Y3Al2Ge4 (P-1) was studied in DFT-r2SCAN, where its Y 4d contribution to N(E$_F$) in states per eV per Y atom equals 0.53, its Al 3p contribution to N(E$_F$) in states per eV per Al atom equals 0.18, its Ge 4s contribution to N(E$_F$) in states per eV per Ge atom equals 0.056 and its Ge 4p contribution to N(E$_F$) in states per eV per Ge atom equals 0.25.